First-principles data

SevenNet-0 (machine-learned potential) run on silver scandium selenide AgScSe₂ (space group P4₂/m, no. 84) finished: cell volume V = 266.3 Å³, number of atoms in the cell = 8, volume per atom = 33.29 Å³